Computed values

| Formula | Space group | System | Theory | Remark | Solution energy E_sol at solute saturation [eV] | Volume change [Å³ per solute atom] |
|---|---|---|---|---|---|---|
| Ti7SiN8 | Fm-3m, No. 225 | calcium dissolved at low concentration | DFT (r2SCAN) | it replaces Si | -0.97 | 9.7 |
| Rh2SrGe2 | I4/mmm, No. 139 | antimony dissolved at low concentration | DFT (r2SCAN) | it replaces Ge | 0.23 | 7.5 |
| D019 Co3W | - | phosphorus dissolved at low concentration | DFT (r2SCAN) | it replaces Co | 0.87 | 0.8 |
| L10 PdMn | - | calcium dissolved at low concentration | DFT (r2SCAN) | it replaces Mn | 1.14 | 11.0 |